{"formula": "Cd3CoSe2S2", "sg": "Amm2", "xc": "DFT-HSE06", "remark": "another spin order may be lower", "net magnetic moment [μB per formula unit]": 3.00}
{"formula": "Li2PbZrF8", "sg": "I-4", "xc": "DFT-r2SCAN", "M_tot per f.u. [Bohr magnetons]": 0.00}